Formula  Space group  Theory  Result
Zn2Ca2GeSi  P-6m2, No. 187  r²SCAN  cell volume 127.9 Å³; number of atoms in the cell 6; volume per atom 21.32 Å³
GaAgP2Se4S2  C2, No. 5  PET-OMat-S+D3(BJ) (machine-learned potential)  cell volume V 447.2 Å³; number of atoms in the cell 20; volume per atom 22.36 Å³
La4RhAg2In  R-3m  r²SCAN  cell volume V (hexagonal axes) 650.0 Å³; number of formula units Z 3; volume per atom 27.08 Å³
CdPd2Sc  Fm-3m, No. 225  r²SCAN  cell volume 275.7 Å³; number of formula units Z 4